{"formula": "monoclinic NaTa₇Nb₂C₉", "sg": "P2/m", "xc": "r²SCAN", "total spin moment per formula unit [μB]": 0.00}
{"formula": "Al2CrN3", "sg": "C2/m", "xc": "GGA-PBEsol", "total spin moment per formula unit [μB]": 0.00}
{"formula": "Mg2Ag", "sg": "I4/mcm", "xc": "r²SCAN", "total spin moment per formula unit [μB]": 0.00}
{"formula": "MgMnTa2Se6", "sg": "P1", "xc": "r2SCAN+rVV10", "remark": "the magnetic order is undecided", "total spin moment per formula unit [μB]": 1.89}
{"formula": "orthorhombic CsRbAu₂", "sg": "Amm2", "xc": "r²SCAN", "total spin moment per formula unit [μB]": 0.00}
{"formula": "monoclinic Ti₂GeO₂", "sg": "C2/m", "xc": "r²SCAN", "remark": "the magnetic order is undecided", "total spin moment per formula unit [μB]": 0.26}
{"formula": "monoclinic GdIBr", "sg": "Pm", "xc": "r2SCAN+rVV10", "total spin moment per formula unit [μB]": 0.00}
{"formula": "orthorhombic GdScO₃ (gadolinium scandate)", "sg": "Pnma", "xc": "r²SCAN", "total spin moment per formula unit [μB]": 0.00}